Simulation summary

1. TiRu₂Ga [P4/mmm]: DFT-PBEsol lowest zone-center optical phonon frequency (negative if imaginary) 123.0 cm-1, phonon-induced electrical resistivity parallel to the basal plane at room temperature 16.35 micro-ohm cm, c-axis ρe-ph at room temperature 9.944 micro-ohm cm, e-ph coupling constant 0.311, electron mean free path (EMFP) at room temperature 8.493 nm